At the r2SCAN+U level, FePdSbO6 (P-31c) (at 600 K) shows a force from third-order IFCs as % of that from second-order IFCs at classical thermal displacements of 18, a percent 4-phonon contribution to τ⁻¹ of heat-carrying phonons of 8 and a tunnelling contribution as a percentage of thermal conductivity of 9.
According to r2SCAN with HSE06 band edges, N on O's site in La2Si2O7 (C2/m) (site 2c at 0 0 0.5) has a ZPL of the conduction-band-to-defect transition (initial charge state 0) of 3.84 eV, an E_rel (e⁻ capture at q = 0) of 1.27 eV, an average phonon energy for electron capture in charge state 0 of 77 meV, a HR factor S, lower limit (e⁻ capture, charge state 0) of 16.6 and a vertical emission energy for radiative electron capture by the 0 state of 2.57 eV.
At the r²SCAN level, barium metatantalate (BaTa2O6) (P-31m) shows a phonon cut-off frequency ν_max of 776 cm⁻¹, an average phonon frequency ⟨ω⟩ of 349 cm⁻¹, a Debye temp. (from avg. phonon frequency) of 669 K, a largest gap in the phonon spectrum of 31 cm⁻¹, a zero-point energy of 64.8 meV per atom and a constant-volume specific heat (Cv, 298 K) of 0.287 J/g·K.
According to r2SCAN+rVV10 with HSE06 band edges, the Bi vacancy (V_Bi) in Ba2CaBi2 (Cmc21) (site 4a at 0 0.18 0.74) has a (+2/+1) thermodynamic transition level above the valence band edge of 0.52 eV, a (+2/+1) thermodynamic transition level below the conduction band edge of 0.84 eV, a (+1/0) thermodynamic transition level above the valence band edge of 1.17 eV and a (+1/0) thermodynamic transition level below the conduction band edge of 0.19 eV.